Within r²SCAN, Pt2Si [I4/mmm] (-3% biaxial strain in the (001) plane) is found to have a lowest q = 0 optical phonon frequency ν$_{opt}$ (minus sign if imaginary) of 116.8 1/cm.
Within r²SCAN+U, brannerite-type MnV$_2$O$_6$ [C2/m, monoclinic] is found to have an E$_{form}$ of -2.33 eV atom⁻¹. Experiment gives it a formation enthalpy of -477.9 kcal/mol (298 K, calorimetry).
As$_2$TeSe$_2$ [C2/m, monoclinic] was studied in rev-vdW-DF2, where its net magnetic moment μ equals 0.00 μB per atom.
Ti2PoS3 [P-6m2] was studied in rev-vdW-DF2, where its E$_{form}$ equals -1.13 eV atom⁻¹.
BN [P-6m2] (at 6 GPa) was studied in rev-vdW-DF2, where its bulk elastic modulus equals 185 GPa. In the lab, BN (cubic, F-43m) at ambient pressure shows a bulk modulus of 387 GPa.
Within HSE06, ZrNF [P2$_1$/m, monoclinic] is found to have a theoretical minimum direct band gap of 3.14 eV.
Within GFN1-xTB (tight binding), 2H-SiC is found to have an electron effective mass of 0.55 m₀. Experiment gives SiC (alpha, wurtzite, P63mc) an electron mass of 0.6 m_e (300 K).
TiVOsSi [F$\bar{4}$3m, cubic] was studied in PBE, where its maximum atomic magnetic moment μ$_{max}$ equals 1.82 μ_B, its saturation magnetization equals 0.00 T and its magnetic energy difference ΔE = E$_{other}$ − E$_{FM}$ (lowest-energy other order) equals -37.4 meV per magnetic atom.
Within PBEsol, antiperovskite Na$_3$OCl ((001) in-plane biaxial strain of +1.5%) is found to have a strain energy E$_s$ of 1.952 meV per atom and an avg. in-plane stress (+ = tension) of 1.188 GPa.
Within PBE, Al$_3$P$_2$As [P3m1, trigonal] is found to have a bulk elastic modulus of 77 GPa.
Within PBEsol, SrAgSF [P4/nmm] (-2.4% uniaxial strain along [001]) (remark: doubtful) is found to have a static relative permittivity of 17.8.
Within r²SCAN, Cs$_2$Rh$_3$Hg$_3$Pb$_4$ [P6/mmm, hexagonal] is found to have an E$_{form}$ of -0.20 eV atom⁻¹.
Within r²SCAN, YAlO3 [R-3c] is found to have a Fröhlich α$_e$ of 3.73, a large electron polaron binding energy of 257.4 meV, a Fröhlich polaron mass for electrons of 2.833 m₀ and an optical dielectric constant entering the Fröhlich polaron model of 3.95.
CaCd$_2$As$_2$ [P$\bar{3}$m1, trigonal] was studied in PBEsol (remark: doubtful), where its c-axis phonon thermal conductivity κ$_{ph}$ at T = 300 K equals 2.051 W/m·K.
Within r²SCAN, Ba4Hg5O8I2 [P-1] is found to have a ρ of 6.70 g/cm³, an energy above the convex hull of competing phases of 46 meV per atom and a cohesion energy of 3.43 eV atom⁻¹.
RbFe(SeO$_4$)$_2$ [P321, trigonal] was studied in r²SCAN+U, where its cell volume per atom equals 16.2 Å³ per atom.